trigonal LaAgSeS in P3m1, No. 156 was studied in AM05, where its cell volume V equals 313.7 Å³, its number of formula units Z equals 3 and its volume per atom equals 26.14 Å³.
Within DFT (LDA), monoclinic InSbTe4 in C2/m, No. 12 is found to have a unit cell volume (Z = 2) of 359.4 Å³.